- Al2ZnMgSc4 (R-3m): r2SCAN unit cell volume (hexagonal axes) 476.6 Å³, number of formula units Z 3
- Mn3Cr3O8 (C2/m): r2SCAN+U unit cell volume 304.1 Å³, number of atoms in the cell 28, volume per atom 10.86 Å³
- ordered Sn0.5Si0.5O2 (P63mc): MACE-MPA-0 (machine-learned potential) unit cell volume (12 atoms) 274.9 Å³
- KMgP (P4/nmm): PET-OMat-S (machine-learned potential) unit cell volume (Z = 2) 152.4 Å³
- ordered CaIn0.5Ga0.5N (P4mm): AM05 unit cell volume (6 atoms) 100.5 Å³
- elemental silver: PBE unit cell volume 71.26 Å³, number of atoms in the cell 4
- TaP (P63/mmc): MACE-MPA-0 (machine-learned potential) unit cell volume (4 atoms) 61.21 Å³
- alpha-stannous oxide (P4/nmm): vdW-DF-cx unit cell volume (Z = 2) 71.73 Å³, volume per atom 17.93 Å³
- Mg2Li (P-62m): PBEsol unit cell volume (Z = 2) 127.9 Å³, volume per atom 21.31 Å³
- ordered Hf0.5Ti0.5W2 (F-43m): MS1 unit cell volume 418.9 Å³, number of atoms in the cell 24
- zinc-blende SnSi: PBE unit cell volume 223.6 Å³, number of formula units Z 4, volume per atom 27.95 Å³
- PdSrO2 (Cmcm): r2SCAN unit cell volume (16 atoms) 253.1 Å³, volume per atom 15.82 Å³
- RhHfGe (P-62m): r2SCAN unit cell volume 146.3 Å³, number of atoms in the cell 9, volume per atom 16.26 Å³
- Al2SbAs (P-4m2): PBEsol unit cell volume 106.7 Å³, number of formula units Z 1
- Zr2ThGe2N (Pmmn): r2SCAN unit cell volume (12 atoms) 218.9 Å³
- CaSiGeO5 (C2/c): rigid-ion Morse (force field) unit cell volume 355.8 Å³, number of atoms in the cell 32
- Ge2SiS6 (Fdd2): r2SCAN+rVV10 unit cell volume 1792 Å³, number of atoms in the cell 72
- Fe2Ir4ZnAl (P4/mmm): r2SCAN unit cell volume (Z = 1) 108.0 Å³
- InCa4TlLi2O8 (Cmmm): r2SCAN+rVV10 unit cell volume (32 atoms) 404.5 Å³
- CoYbCsS3 (Cmcm): r2SCAN+rVV10 unit cell volume (Z = 4) 617.8 Å³
- Tl3Np3ZrS8 (R-3m): r2SCAN+rVV10 unit cell volume (hexagonal axes) 1248 Å³, number of atoms in the cell 45
- rubidium (Im-3m): r2SCAN unit cell volume 190.2 Å³, number of atoms in the cell 2
- MoNbAs2 (P-6m2): PET-OMat-S (machine-learned potential) unit cell volume 68.15 Å³, number of atoms in the cell 4, volume per atom 17.04 Å³
- antiperovskite Pt3SrP: r2SCAN+rVV10 unit cell volume 181.9 Å³, number of atoms in the cell 10, volume per atom 18.19 Å³
- Hg2Ag2Pd5Y (Cmmm): r2SCAN unit cell volume 350.0 Å³, number of formula units Z 2
- Al3PtTiTa (P-6m2): PET-MAD-S 1.6 (machine-learned potential) unit cell volume (Z = 2) 185.4 Å³
- K2CaCd2Te4 (C2/m): MACE-MPA-0+D3(BJ) (machine-learned potential) unit cell volume (Z = 2) 604.1 Å³
- GaAl2Sc3N6 (C2/m): MACE-MPA-0 (machine-learned potential) unit cell volume (24 atoms) 250.4 Å³
- La3SnSe3 (I4/mmm): r2SCAN+rVV10 unit cell volume 797.7 Å³, number of atoms in the cell 28
- PtFeSr2O6 (P4/mmm): PET-OMat-S (machine-learned potential) unit cell volume (10 atoms) 126.5 Å³
- PbMgBr4 (P2/m): r2SCAN+D3(BJ) unit cell volume 186.2 Å³, number of formula units Z 1
- NpSc2CuO8 (C2/m): r2SCAN+U unit cell volume (Z = 2) 293.5 Å³